{"formula": "C34H32N2S2", "sg": "P-1", "xc": "r²SCAN+rVV10", "nearest neighbours (C–H) [Å]": 1.08, "nearest neighbours (C–C) [Å]": 1.22, "nearest neighbours (C–N) [Å]": 1.43, "nearest neighbours (C–S) [Å]": 1.74}
{"formula": "metascolecite (CaAl2Si3O10·2H2O)", "xc": "r2SCAN meta-GGA", "elastic constant (C44) [GPa]": 50.4, "elastic constant (C55) [GPa]": 26.4, "elastic constant (C66) [GPa]": 27.0, "elastic constant (C15) [GPa]": 4.9, "elastic constant (C25) [GPa]": 4.0, "elastic constant (C35) [GPa]": 13.7}
{"formula": "Ru1 Sn2", "sg": "I4/mcm, tetragonal", "xc": "r2SCAN meta-GGA", "superconducting temperature at other mu star (0.10) [K]": 1.3, "superconducting temperature at other mu star (0.16) [K]": 0.36}
{"formula": "BZT (barium zinc tantalate)", "case": "(10-10) surface, terminated by half a layer of BaZnO over 2 O, from the bulk band edges", "xc": "HSE06 hybrid DFT", "surface ionization energy [eV]": 5.98}
{"formula": "CaS2O3·6H2O", "sg": "P-1", "xc": "r²SCAN+rVV10", "mean Bader charge (Ca) [e]": 1.69, "mean Bader charge (H) [e]": 0.62, "mean Bader charge (S) [e]": 1.32, "mean Bader charge (O) [e]": -1.31}
{"formula": "chalcopyrite BeSiAs2", "sg": "I-42d, tetragonal", "xc": "r2SCAN meta-GGA", "mean phonon frequency (Be) [cm-1]": 489, "mean phonon frequency (Si) [cm-1]": 354, "mean phonon frequency (As) [cm-1]": 186}
{"formula": "La2Rh5C3", "sg": "P4/mbm", "xc": "r2SCAN meta-GGA", "plasma frequency [eV]": 2.20, "rms Fermi velocity [×10⁵ m/s]": 2.24, "resistivity times mean free path [×10⁻¹⁶ Ω m²]": 25.4, "lowest plasma frequency [eV]": 2.07, "highest plasma frequency [eV]": 2.45, "resistivity times mean free path along best axis [×10⁻¹⁶ Ω m²]": 21.0}
{"formula": "I-42d ZnSnAs2(110) on R-3c AlF3(10-14)", "xc": "r²SCAN+rVV10 with HSE06 band edges", "valence offset (film less substrate) [eV]": 7.06, "conduction offset (film less substrate) [eV]": -3.04}